First-principles data

Na2MgSn2S6 in C2/m / r²SCAN / energy offset between the first and second valence bands 0.05 eV
trigonal Al<sub>3</sub>NAs<sub>2</sub> in #156 / r²SCAN / formation energy -0.56 eV per atom
monoclinic Na<sub>2</sub>Tl<sub>3</sub>InI<sub>6</sub> in #12 / r2SCAN+rVV10 / ΔE<sub>hull</sub> 29 meV atom⁻¹ / cohesive energy per atom 2.63 eV per atom / ρ<sub>calc</sub> 5.49 g cm⁻³ / formation energy with SOC -0.861 eV per atom
orthorhombic MgCd<sub>2</sub>Te<sub>3</sub> in #44, carriers: holes, per-atom: 0.05 / r²SCAN / SC transition temperature (r2SCAN, hole-doped, 0.05 h⁺/atom) 0.0 K / anisotropic T<sub>c</sub> at a doping of 0.05 holes per atom (r2SCAN) 0.0 K / r2SCAN electron-phonon coupling constant λ at a doping of 0.05 holes per atom 0.221 / Allen–Dynes log-average phonon frequency (0.05 holes/atom, r2SCAN) 6.3 meV